DFT results

Fe3VSi2 (P-3m1) by r2SCAN+DMFT at 600 K with a fixed double counting -> magnetic-ion contribution to the states at the poorer edge of the DMFT gap (0 if there is no gap or a wide band sets it) 0.00 %, DMFT average long-lived local moment per Fe atom 0.39 μ_B